- CsAgF3 (space group I4/mcm), at 300 K: r2SCAN frequency at which the normalised accumulated lattice thermal conductivity reaches 50% 52 cm^-1, frequency at which the normalised accumulated lattice thermal conductivity reaches 90% 232 cm^-1
- BaZn(SeO4)2 (space group No. 148), evaluated at temperature T = 600 K: r2SCAN frequency at which the normalised accumulated lattice thermal conductivity reaches 50% 49 cm^-1, frequency at which the normalised accumulated lattice thermal conductivity reaches 90% 165 cm^-1
- LaMnOSe2 (space group C2/m), at 600 K: r2SCAN frequency at which the normalised accumulated lattice thermal conductivity reaches 50% 61 cm^-1, frequency at which the normalised accumulated lattice thermal conductivity reaches 90% 132 cm^-1
- gold gallium chromium sulfide (AuGaCr4S8) (space group No. 216), evaluated at temperature T = 600 K: r2SCAN frequency at which the normalised accumulated lattice thermal conductivity reaches 50% 80 cm^-1, frequency at which the normalised accumulated lattice thermal conductivity reaches 90% 194 cm^-1
- Ca3ZnON2 (space group No. 123), evaluated at temperature T = 300 K: r2SCAN frequency at which the normalised accumulated lattice thermal conductivity reaches 50% 91 cm^-1, frequency at which the normalised accumulated lattice thermal conductivity reaches 90% 275 cm^-1
- ErZnAsO (space group No. 129), evaluated at temperature T = 300 K: r2SCAN frequency at which the normalised accumulated lattice thermal conductivity reaches 50% 60 cm^-1, frequency at which the normalised accumulated lattice thermal conductivity reaches 90% 389 cm^-1
- zinc molybdenum oxide (Zn2Mo3O8) (space group No. 186), evaluated at temperature T = 300 K: r2SCAN+U frequency at which the normalised accumulated lattice thermal conductivity reaches 50% 70 cm^-1, frequency at which the normalised accumulated lattice thermal conductivity reaches 90% 127 cm^-1
- magnesium nickel iron oxide (Mg30NiFeO32) (space group No. 123), evaluated at temperature T = 600 K: r2SCAN+U frequency at which the normalised accumulated lattice thermal conductivity reaches 50% 91 cm^-1, frequency at which the normalised accumulated lattice thermal conductivity reaches 90% 342 cm^-1